First-principles data

Task: estimate the DFT-r2SCAN result for Mn2Cr13S20 (P-1).
Answer: volume of the conventional unit cell 597.5 Å³, number of formula units Z 1 and volume per atom 17.07 Å³

Task: estimate the rev-vdW-DF2 result for Co2PF (R3m).
Answer: cell volume (hexagonal axes) 143.6 Å³ and number of formula units Z 3

Q: What does MACE-MPA-0 (machine-learned potential) give for InGaSeTe (P4mm)?
A: The unit cell volume is 98.40 Å³, the number of atoms in the cell is 4 and the volume per atom is 24.60 Å³.

Task: estimate the DFT-r2SCAN result for inverse perovskite Ti3InN.
Answer: conventional cell volume 73.75 Å³ and number of atoms in the cell 5

Q: What does DFT-HSE06 give for Ag2CuTaTe4 (P-42m)?
A: The cell volume V is 253.9 Å³, the number of formula units Z is 1 and the volume per atom is 31.74 Å³.

Q: What does DFT-r2SCAN give for Ca3AsSe (P3m1)?
A: The volume of the unit cell (Z = 1) is 164.8 Å³ and the volume per atom is 32.95 Å³.

Task: estimate the DFT-PBEsol result for TaNbN2 (P-6m2).
Answer: volume of the unit cell 41.76 Å³, number of atoms in the cell 4 and volume per atom 10.44 Å³

Task: estimate the WC result for IrAg3 (Pm-3m).
Answer: volume of the unit cell (Z = 1) 63.88 Å³

Q: What does DFT-r2SCAN give for titanium monosulfide (P6_3/mmc)?
A: The volume of the conventional unit cell (4 atoms) is 59.31 Å³.

Q: What does DFT-PBEsol give for La4GeP (P4/mmm)?
A: The unit cell volume is 175.7 Å³ and the number of formula units Z is 1.

Task: estimate the DFT-r2SCAN result for ReMoO6 (P42_12).
Answer: volume of the unit cell (16 atoms) 213.2 Å³

Task: estimate the DFT-r2SCAN result for ZrMo2CrN4 (P3m1).
Answer: volume of the conventional unit cell 82.78 Å³ and number of atoms in the cell 8

Task: estimate the DFT-r2SCAN result for LaBS3 (Pna21).
Answer: unit cell volume 425.8 Å³, number of atoms in the cell 20 and volume per atom 21.29 Å³

Task: estimate the DFT-HSE06 result for Zn35Pd2O39 (P3).
Answer: unit cell volume (76 atoms) 892.2 Å³

Task: estimate the DFT-r2SCAN result for Hf4InGe7 (I-4m2).
Answer: volume of the conventional unit cell (24 atoms) 437.3 Å³

Q: What does DFT-r2SCAN give for RhPd2Sn4 (R-3m)?
A: The volume of the conventional unit cell (hexagonal axes, Z = 3) is 437.9 Å³.

Q: What does DFT-r2SCAN give for Al5N3PSb (R3m)?
A: The unit-cell volume (hexagonal axes) is 455.6 Å³ and the number of atoms in the cell is 30.

Task: estimate the DFT-HSE06 result for AuCu3 (R-3m).
Answer: unit cell volume (hexagonal axes) 161.1 Å³, number of formula units Z 3 and volume per atom 13.43 Å³

Task: estimate the DFT-r2SCAN result for Si6SnC5 (P31m).
Answer: unit-cell volume 152.0 Å³ and number of atoms in the cell 12

Task: estimate the SevenNet-l3i5 (machine-learned potential) result for Fe3PtNi8 (Pmmm).
Answer: conventional cell volume 138.1 Å³ and number of formula units Z 1

Task: estimate the DFT-PBEsol result for strontium hexafluorotitanate (Fm-3m).
Answer: volume of the conventional unit cell 623.5 Å³ and number of atoms in the cell 32

Q: What does DFT-r2SCAN give for NaTaSe2 (P63/mmc)?
A: The unit cell volume is 161.3 Å³ and the number of atoms in the cell is 8.

Task: estimate the r2SCAN+rVV10 result for BiAsO3 (P2_1/c).
Answer: unit cell volume 298.8 Å³ and number of atoms in the cell 20

Q: What does DFT-r2SCAN give for VGaSi2 (P4/nmm)?
A: The unit-cell volume is 109.1 Å³, the number of atoms in the cell is 8 and the volume per atom is 13.64 Å³.

Task: estimate the DFT-PBEsol result for Al4N3P (P3m1).
Answer: unit cell volume (8 atoms) 99.85 Å³ and volume per atom 12.48 Å³

Q: What does WC give for In2GaSbAs2 (Imm2)?
A: The unit cell volume is 346.2 Å³, the number of formula units Z is 2 and the volume per atom is 28.85 Å³.

Q: What does r2SCAN+U+rVV10 give for Tl2Ni(SeO3)2 (C2/m)?
A: The cell volume (Z = 2) is 379.1 Å³.

Task: estimate the DFT-r2SCAN result for KSnS2Cl (Pnma).
Answer: unit cell volume (20 atoms) 500.0 Å³

Task: estimate the DFT-r2SCAN result for Li7NbTe2 (P4/nmm).
Answer: unit cell volume (60 atoms) 1310 Å³

Q: What does DFT-r2SCAN give for GaAlPAs (Pmm2)?
A: The unit-cell volume (4 atoms) is 86.25 Å³.

Task: estimate the DFT-PBE result for NiTi2S4 (C2/m).
Answer: unit cell volume 225.4 Å³ and number of atoms in the cell 14

Task: estimate the r2SCAN+U result for DyCrO4 (I41/amd).
Answer: volume of the unit cell (Z = 4) 314.6 Å³